DFT results

GGA-PBEsol run on N7Ti8 (P4_332, cubic), dilute Cu dopant finished: Cu solution energy E_sol = 2.91 eV, ΔH_sol(Cu) at saturation = 2.91 eV, change in supercell volume due to one Cu atom = 0.0 Å3, ΔH_sol(saturation) − ΔH_sol(elemental reference) = 0.00 eV